DFT results

Zr4InAsN2 (space group P-6m2)
functional: r2SCAN
real relative permittivity (n² − k²) at 633 nm: 1.1
imaginary part of the dielectric function at 633 nm: 21

tetragonal TbCo2Ge2 (space group I4/mmm)
functional: r2SCAN
real relative permittivity (n² − k²) at 633 nm: 2.3
imaginary part of the dielectric function at 633 nm: 14

tetragonal Ca5Pt4Au (space group P4/mmm)
functional: r2SCAN
real relative permittivity (n² − k²) at 633 nm: -15
imaginary part of the dielectric function at 633 nm: 13

rhombohedral Sr3Mg2Zn7 (space group R-3m)
functional: r2SCAN
real relative permittivity (n² − k²) at 633 nm: -14
imaginary part of the dielectric function at 633 nm: 11

rhombohedral Zr2V3Rh (space group R-3m)
functional: r2SCAN
real relative permittivity (n² − k²) at 633 nm: -9.7
imaginary part of the dielectric function at 633 nm: 29

monoclinic Y2C2F (space group C2/c)
functional: r2SCAN
real relative permittivity (n² − k²) at 633 nm: 2.3
imaginary part of the dielectric function at 633 nm: 6.1

cubic TmH2
functional: r2SCAN
real relative permittivity (n² − k²) at 633 nm: 1.5
imaginary part of the dielectric function at 633 nm: 0.35

orthorhombic Ca3Ni2Si7 (space group Cmmm)
functional: r2SCAN
real relative permittivity (n² − k²) at 633 nm: -3.1
imaginary part of the dielectric function at 633 nm: 17

tetragonal Sc2Pt9In (space group P4/mmm)
functional: r2SCAN
real relative permittivity (n² − k²) at 633 nm: 16
imaginary part of the dielectric function at 633 nm: 34

orthorhombic Hf2BN (space group Cmcm)
functional: r2SCAN
real relative permittivity (n² − k²) at 633 nm: -4.9
imaginary part of the dielectric function at 633 nm: 17

orthorhombic Au3Zn2Al (space group Cmmm)
functional: r2SCAN
real relative permittivity (n² − k²) at 633 nm: -18
imaginary part of the dielectric function at 633 nm: 24

LaRhIn2 (space group Cmcm)
functional: r2SCAN
real relative permittivity (n² − k²) at 633 nm: 7.3
imaginary part of the dielectric function at 633 nm: 22

tetragonal Hf2MoGa5 (space group I4/mmm)
functional: r2SCAN
real relative permittivity (n² − k²) at 633 nm: -2.3
imaginary part of the dielectric function at 633 nm: 23

hexagonal SrPt3Al2 (space group P6/mmm)
functional: r2SCAN
real relative permittivity (n² − k²) at 633 nm: -10
imaginary part of the dielectric function at 633 nm: 11

La2AgAl3Ge4 (space group P-4m2)
functional: r2SCAN
real relative permittivity (n² − k²) at 633 nm: -2.2
imaginary part of the dielectric function at 633 nm: 27

monoclinic Y4GaTeSe2 (space group P2/m)
functional: r2SCAN+rVV10
real relative permittivity (n² − k²) at 633 nm: 0.98
imaginary part of the dielectric function at 633 nm: 8.5

hexagonal Mg2Ge (space group P-62m)
functional: r2SCAN
real relative permittivity (n² − k²) at 633 nm: 23
imaginary part of the dielectric function at 633 nm: 28

tetragonal TaV2Fe3 (space group P4/mmm)
functional: r2SCAN
real relative permittivity (n² − k²) at 633 nm: 0.05
imaginary part of the dielectric function at 633 nm: 19

tetragonal Y5Rh4Ga (space group P4/mmm)
functional: r2SCAN
real relative permittivity (n² − k²) at 633 nm: -4.2
imaginary part of the dielectric function at 633 nm: 12

Mg2Rh3Al (space group Cmmm)
functional: r2SCAN
real relative permittivity (n² − k²) at 633 nm: -3.7
imaginary part of the dielectric function at 633 nm: 14

La3SeS3 (space group R-3)
functional: r2SCAN+rVV10
real relative permittivity (n² − k²) at 633 nm: 5.5
imaginary part of the dielectric function at 633 nm: 1.1

tetragonal Ti2Ni2Pt (space group P4/mbm)
functional: r2SCAN
real relative permittivity (n² − k²) at 633 nm: 9.6
imaginary part of the dielectric function at 633 nm: 19

rhombohedral AuSn2S (space group R-3m)
functional: r2SCAN
real relative permittivity (n² − k²) at 633 nm: -8.2
imaginary part of the dielectric function at 633 nm: 27

Ta5Nb5Mo2 (space group C2/m)
functional: r2SCAN
real relative permittivity (n² − k²) at 633 nm: -2.4
imaginary part of the dielectric function at 633 nm: 17